DFT results

Formula & Space group & System & Theory & Remark & Result \\
\hline
Ca$_2$CuZn$_2$P$_3$ & P6$_3$/mmc, #194 & - & r²SCAN & - & mean on-site interatomic force constant (IFC) for Ca 80 N/m; mean on-site interatomic force constant (IFC) for Cu 98 N/m; mean on-site interatomic force constant (IFC) for Zn 86 N/m; mean on-site interatomic force constant (IFC) for P 140 N/m \\
Cu$_7$Si & Fm$\bar{3}$m, #225 & - & r²SCAN & - & volume per atom 12 Å³ per atom \\
LiCa$_3$OsO$_6$ & R$\bar{3}$c, #167 & - & r²SCAN+D4 & in its own antiferromagnetic order & net magnetic moment μ 0.0 μB per atom \\
La$_3$Y$_5$ScGa$_6$ & F222, #22 & - & GGA-PBEsol & - & density of electronic states g(E) within roughly 0.4 eV on either side of the Fermi level 1.007 states/eV per atom; alloy formation enthalpy from the I4/mmm parent compounds LaSc$_2$Ga$_2$ and LaY$_2$Ga$_2$ 5.385 meV per atom \\
CaZn$_2$MnF$_8$ & I$\bar{4}$, #82 & - & r²SCAN+U & - & electric field gradient V$_{zz}$ at Ca -0.46 ×10²¹ V/m²; electric field gradient asymmetry η at the calcium nucleus 0.00; magnitude of e²qQ/h at the Ca site 0.453 MHz; highest NQR transition frequency for Ca 0.097 MHz; electric field gradient V$_{zz}$ at Mn 0.022 ×10²¹ V/m²; electric field gradient asymmetry η at the manganese nucleus 0.00 \\
Zr$_2$SbP & P6$_3$/mmc, #194 & n-type conduction & HSE06 + SOC & - & Seebeck coefficient α for a doping density of 1e+18/cm³ at 600 K -26 μV/K; Seebeck coefficient α for a doping density of 1e+19/cm³ at 600 K -26 μV/K; Seebeck coefficient α for a doping density of 1e+20/cm³ at 600 K -27 μV/K; Seebeck coefficient α for a doping density of 1e+21/cm³ at 600 K -29 μV/K \\
monoclinic BaBiO$_3$ (10$\bar{1}$) grown on cubic ZnGa$_2$O$_4$ (110) & - & - & r²SCAN+rVV10 & - & interfacial work of separation 1.82 J/m2; shortest interatomic distance across the interface 1.85 Å; interface dipole -1.05 eV \\
In$_2$Al$_5$Sb$_7$ & Imm2, #44 & neutral Al vacancy defect (site 2 of 3), 28-atom host supercell, chemical potentials taken from the elemental phases & rMS-RPBEl & doubtful: it includes the strain energy of another functional's geometry & ΔE$_f$ 2.4 eV \\
BaSrNiSbO$_6$ & F$\bar{4}$3m, #216 & - & GGA-PBEsol & - & density of electronic states g(E) within roughly 0.4 eV on either side of the Fermi level 0.318 states/eV per atom; Voigt–Reuss–Hill shear modulus 93.90 GPa; Young's modulus (Voigt–Reuss–Hill average) 234.9 GPa; maximum zone-centre phonon frequency ω$_{max}$ of the modelled cell 669.4 cm⁻¹; Poisson's ratio (Hill) 0.251; v$_L$ (polycrystal) 6.469 km s⁻¹ \\
La$_3$CuGaSe$_7$ & P6$_3$, #173 & - & r²SCAN+rVV10 & - & average Bader volume of La 21.4 Å^3; average Bader volume of Cu 14.6 Å^3; average Bader volume of Ga 13.3 Å^3; average Bader volume of Se 30.1 Å^3 \\
Ag$_2$ZnAuCl$_6$ & P1, #1 & - & r²SCAN+rVV10 shifted to the HSE06 gap & - & refractive index in the long-wavelength limit 2.07; high-frequency dielectric constant 4.27; n at 589 nm 1.93; static electronic birefringence 0.395; optical anisotropy Δn (589 nm) 0.608; direct-transition absorption onset at α = 1 × 10⁴ cm⁻¹ 1.74 eV \\
Li2Mn3I8 & R-3m & - & r²SCAN+U+rVV10 & - & Curie-Weiss temperature θ$_{CW}$ 1.3 K \\
ZrGeSi & Cmcm, #63 & spin-orbit: if heavy & r²SCAN & - & r2SCAN resistivity of a square wire of width 8 nm at room temperature, including any spin-orbit correction 42.7 uOhm cm \\
Ba$_2$SmOsO$_6$ & Fm$\bar{3}$m, #225 & - & r²SCAN & - & mean Os spin moment together with the spin it induces in its surroundings 2.85 μ_B \\
Nb$_5$Ga(110) slab & Cmmm, #65 & terminated by a half layer of Ga over Nb & r²SCAN & - & surface energy σ 2.3 J/m2 \\
NiTeSe$_3$ & C2/m, #12 & - & r²SCAN & - & calculated SOC-corrected band gap 0.00 eV \\